Crystal & Space group & System & Functional & Remark & Result & experiment \\
\hline
titanium(III) oxide (Ti$_2$O$_3$) & Immm & - & r2SCAN, harmonic & - & r2SCAN frequency of the lowest optical mode at Γ (negative values denote imaginary frequencies) 201 cm-1; highest q = 0 phonon frequency from the analytic part of the r2SCAN dynamical matrix 594 cm-1; softest cell-doubling zone-boundary phonon in r2SCAN (imaginary frequencies given as negative) 95 cm-1; phonon ω$_{min}$ (r2SCAN, negative if imaginary, else 0) 0 cm-1; ω$_{max}$ (r2SCAN) 607 cm-1; phonon DOS centroid (r2SCAN) 361 cm-1 & Ti2O3 (R-3c): highest zone-centre phonon = 567 cm⁻¹ (298 K, Eg mode, Raman) \\
HoMgIn & P$\bar{6}$2m & electrons in the conduction band & HSE06 & - & S (900 K, doping 1e+18 cm⁻³) -27 μV/K; S (900 K, doping 1e+19 cm⁻³) -27 μV/K; S (900 K, doping 1e+20 cm⁻³) -28 μV/K; S (900 K, doping 1e+21 cm⁻³) -33 μV/K & - \\
AgH$_3$C$_5$O$_3$S & P$\bar{1}$ & temperature: 300 K & r2SCAN & - & median v$_g$ of heat-carrying phonons along the κ$_{max}$ direction 1.5 km/s & - \\
Ca$_2$Ag$_4$Zn$_5$ & Fmmm & - & r2SCAN & - & silver 4d occupation number per atom 9.9; E$_F$-referenced center of mass of the occupied Ag 4d partial DOS -5.26 eV; zinc 3d occupation number per atom 10; E$_F$-referenced center of mass of the occupied Zn 3d partial DOS -7.55 eV & - \\
tetragonal Nb$_5$Ge$_3$ & - & - & r2SCAN & - & highest phonon frequency ω$_{max}$ 320 cm-1; phonon band centre 185 cm-1; Θ$_D$ from the first moment of the phonon DOS 355 K; max. phononic bandgap width 0 cm-1; ZPE 34.4 meV atom⁻¹; c$_v$ at 298 K 0.272 kJ/(kg K) & - \\
CaCe$_2$PN$_5$ & I4/mcm & - & HSE06 & - & theoretical E$_{gap}$ 1.49 eV & - \\
Zr$_4$InC$_2$Se & P$\bar{6}$m2 & - & WC & - & theoretical E$_{gap}$ 0.00 eV & - \\
Mg$_2$GeS$_4$ & Pnma & missing sulfur atom (v$_{\mathrm{S}}$), 8d (0.17, 0.52, 0.25), at the defect's most favourable chemical potentials & r2SCAN with HSE06 band edges & further charges may be stable & energy of formation for net charge +2 with the electron chemical potential at the VBM -0.80 eV; energy of formation for net charge +1 with the electron chemical potential at the VBM 0.28 eV; energy of formation for net charge 0 with the electron chemical potential at the VBM 1.49 eV & - \\
CaCo(SeO$_4$)$_2$ & R$\bar{3}$ & - & r2SCAN+U & - & Co quadrupolar coupling constant C$_Q$ (absolute value) 95.8 MHz; frequency of the uppermost Co NQR line 20.5 MHz; V$_{zz}$(Se) -1.41 ×10²¹ V/m²; asymmetry parameter of the electric field gradient at Se 0.00 & - \\
sodium tetrafluoroaurate (NaAuF$_4$) & I4/mcm & - & MS0 & - & theoretical E$_{gap}$ 2.66 eV & - \\
LaYGeS & R3m & - & r2SCAN+rVV10 & - & V$_{zz}$(La) 0.94 ×10²¹ V/m²; asymmetry parameter of the electric field gradient at La 0.00; La quadrupolar coupling constant C$_Q$ (absolute value) 4.70 MHz; frequency of the uppermost La NQR line 1.01 MHz; V$_{zz}$(Y) 0.68 ×10²¹ V/m²; asymmetry parameter of the electric field gradient at Y 0.00 & - \\
wolframite indium niobate & - & fluorine at the oxygen position (F$_{\mathrm{O}}$), at (x, y, z) = (0.24, 0.12, 0.6), Wyckoff 4g & r2SCAN with HSE06 band edges & further charges may be stable & (0/+1) defect level above the top of the valence band 3.89 eV & - \\
Rb$_2$Ti$_2$Se$_5$ & C2/c & - & r2SCAN+rVV10 & - & V$_{zz}$(Rb) 2.84 ×10²¹ V/m²; asymmetry parameter of the electric field gradient at Rb 0.38; Rb quadrupolar coupling constant C$_Q$ (absolute value) 9.15 MHz; frequency of the uppermost Rb NQR line 4.69 MHz; V$_{zz}$(Ti) 2.25 ×10²¹ V/m²; asymmetry parameter of the electric field gradient at Ti 0.48 & - \\
In$_4$PN$_3$ & P6$_3$mc & - & HSE06 & doubtful: it includes the strain energy of another functional's geometry & excess enthalpy over a mechanical mixture of P63mc InN and P63mc InP 96.78 meV atom⁻¹ & - \\
film of tetragonal Ni$_3$P (100) on tetragonal AlInAs$_2$ (100) [zincblende (110)] & - & - & r2SCAN+rVV10 & this method failed a lab check: work of separation & work of separation 1.79 J/m2 & - \\
CaSbO$_2$Cl & P2$_1$/m & - & r2SCAN & - & lowest ω$_{opt}$(Γ) (< 0 if imaginary) 87.54 cm-1; ε$_∞$ (isotropic average) 3.650; polarization-averaged long-wavelength refractive index 1.910 & - \\
BaRu2Sb2 & I4/mmm & - & r2SCAN & - & magnetic moment 0.00 μB per atom & - \\
PtHgF6 & #148 & -1.6% [0001] uniaxial strain & DD-RSH-CAM & - & theoretical minimum direct band gap 6.136 eV & - \\
BGSe (BaGa$_4$Se$_7$) & Pc & - & r2SCAN+rVV10 & - & barium 5p occupation number per atom 6.0; VBM-referenced center of mass of the occupied Ba 5p partial DOS -12.92 eV; gallium 4s occupation number per atom 1.0; VBM-referenced center of mass of the occupied Ga 4s partial DOS -6.92 eV; gallium 4p occupation number per atom 1.8; selenium 4p occupation number per atom 4.6 & - \\
CuNi$_2$O$_3$ & Ama2 & - & HSE06 & - & theoretical lowest direct bandgap 3.03 eV; calculated density 6.75 g/cm3; formation energy ΔE$_{cp}$ relative to the most competing phases 41 meV atom⁻¹ & - \\
SrAu$_3$Al$_3$ & P2$_1$/m & - & r2SCAN & - & width of the photon-energy range with hyperbolic dispersion 0.00 eV; average imaginary part of the interband relative permittivity (800–2500 nm) 39 & - \\
ScZrNi4Al2 & P-6m2 & - & r2SCAN & - & stiffness coefficient c$_{11}$ 227 GPa; stiffness coefficient c$_{12}$ 117 GPa; stiffness coefficient c$_{13}$ 102 GPa; stiffness coefficient c$_{33}$ 198 GPa; stiffness coefficient c$_{44}$ 51.3 GPa & - \\
YIn3 on GaN(000-1) & - & - & r2SCAN with HSE06 band edges & this method failed its lab check & Φ$_{Bn}$ 0.44 eV; Φ$_{Bp}$ 2.71 eV & - \\
413 MAX phase AlTi$_4$N$_3$ & - & - & r2SCAN & - & r2SCAN plasma frequency 1.66 eV; r2SCAN square-wire resistivity ρ (w = 8 nm, T = 300 K) 99.6 uOhm cm; phonon-limited electrical resistivity at 77 K from the Ziman formula 2.60 uOhm cm; τ$_{Drude}$ (300 K, r2SCAN) 39.3 fs; r2SCAN phonon-limited TCR at room temperature 0.464 % per K; resistivity ratio of the least conductive to the most conductive direction at the r2SCAN level 1.05 & - \\
K3PaPu2Se6 & C2/m & - & r2SCAN+rVV10 & - & cell volume per atom 30.1 Å3/atom & - \\
In3Se2S2 & C2/m & - & r2SCAN+D3(BJ) & - & average DOS within approximately ±0.2 eV of the Fermi level 0.176 states/eV per atom & - \\
SrSn3Se4 & Cmmm & - & r2SCAN+rVV10 & - & stiffness coefficient c$_{11}$ 92.7 GPa; stiffness coefficient c$_{12}$ 13.4 GPa; stiffness coefficient c$_{13}$ 54.6 GPa; stiffness coefficient c$_{22}$ 133 GPa; stiffness coefficient c$_{23}$ 13.0 GPa; stiffness coefficient c$_{33}$ 90.2 GPa & - \\
C8H4Cr2Se8P2 & Cmce & - & LDA+U & - & direction-averaged hole mass m$_h$ (harmonic mean) 0.766 m0 & - \\
CsB$_5$O$_6$(OH)$_4$·2H$_2$O & C2/c & - & r2SCAN+rVV10 shifted to the HSE06 gap & - & direct absorption onset at α = 1 μm⁻¹ 8.28 eV; theoretical absorption onset relative to the band gap 0.65 eV; direct absorption onset at α = 10 μm⁻¹ 9.41 eV; coefficient of direct absorption for 589 nm light 0.00 per μm; η$_{max}$ of an ideal 0.5 μm thick solar cell (direct transitions only) 0.0 % & - \\
PdPtGe$_2$ & Pmc2$_1$ & - & r2SCAN & - & unscreened plasma energy of the conduction electrons 4.65 eV; minimum unscreened ħω_p over polarizations 4.07 eV; lowest plasmon frequency 17.96 eV; percentage of solar radiation absorbed by an opaque slab 43 %; luminous transmittance of a 10 nm thick film 20 %; width of the photon-energy range with hyperbolic dispersion 0.00 eV & - \\
RhP3O9 & P-1 & - & r2SCAN & - & stiffness coefficient c$_{44}$ 61.2 GPa; stiffness coefficient c$_{55}$ 52.4 GPa; stiffness coefficient c$_{66}$ 19.3 GPa; stiffness coefficient c$_{14}$ -13.4 GPa; stiffness coefficient c$_{15}$ -6.7 GPa; stiffness coefficient c$_{16}$ -1.9 GPa & - \\
BiNiF6 & R-3 & - & r2SCAN+SOC & - & average DOS within approximately ±0.4 eV of the Fermi level 0.383 states/eV per atom; largest single-site spin moment (m$_{max}$) 1.482 μB; largest orbital moment magnitude on any atom 0.078 μB & - \\